First-principles data

compound, space group, experiment, theory, highest longitudinal-optic (LO) polar mode frequency [cm⁻¹]
trirutile CoSb2O6, -, -, r²SCAN+U and HSE06, 789
K6MnTe4, "P63mc, no. 186", -, r²SCAN+rVV10 and HSE06, 189
vacancy-ordered double perovskite Cs2TeCl6, Fm-3m, -, r²SCAN and r²SCAN+rVV10, 290
RbAuSe, "Cmcm, no. 63", -, r²SCAN and r²SCAN+rVV10, 243
SrPbSiO4, "P212121, no. 19", -, r2SCAN, 971
ZnGa4As4S, R3m, -, r2SCAN, 360
C5H9ErN2O8, "C2221, no. 20", -, r²SCAN and r²SCAN+rVV10, 3478
CoPS, "Pca21, no. 29", -, r2SCAN, 497
CsAu3S2, "P-3m1, no. 164", -, r²SCAN and r²SCAN+rVV10, 338
Ca2MgSi2O7, P21/c, -, r2SCAN, 1064
NaHF2, "R-3m, no. 166", -, r2SCAN, 2123
SrZnOSe, "Cmc21, no. 36", -, r2SCAN, 579
BiAsO3, P21/c, -, r²SCAN and r²SCAN+rVV10, 751
SrCrTeO6, "P-31c, no. 163", -, r²SCAN and HSE06, 727
α-SrCN2, Pnma, -, r2SCAN, 2160
ordered Cd0.8Zn0.2O, "I4, no. 79", -, r2SCAN, 493
B3 ZnO, -, "ZnO (wurtzite, P63mc): zone-centre LO phonon 590 cm⁻¹ (single crystal, 298 K, E1, Raman scattering)", r2SCAN, 559
Ta3N5, Cmcm, -, r2SCAN, 954
MnTe6O13, "R-3, no. 148", -, r²SCAN+U and HSE06, 796
Sr2Ca2Sb2O, "I4/mmm, no. 139", -, r²SCAN and r²SCAN+rVV10, 350
GaGeSe, "R-3m, no. 166", -, r²SCAN and r²SCAN+rVV10, 286
ordered Ba1.5Sr0.5CaWO6, "P1, no. 1", -, r2SCAN, 827
SrSc2F8, C2/m, -, r2SCAN, 574
LiYMo2O8, "P-1, no. 2", -, r2SCAN, 991
Na10SrSn12, "I-43m, no. 217", -, r2SCAN, 168
Bi2GeSe4, "R3m, no. 160", -, r²SCAN and r²SCAN+rVV10, 202
Sr2Bi2O2S3, "C2/m, no. 12", -, r2SCAN, 599
Ba2MgP2, "Ibam, no. 72", -, r²SCAN and r²SCAN+rVV10, 343
foordite (SnNb2O6), -, -, r2SCAN, 902
ordered In0.75Al0.25Sb, "I-42m, no. 121", -, r²SCAN and r²SCAN+rVV10, 309
ordered Sr0.5Ca0.5MoO4, "I-4m2, no. 119", -, r2SCAN, 946
NiV2O6·4H2O, C2/c, -, r²SCAN+U and HSE06, 3646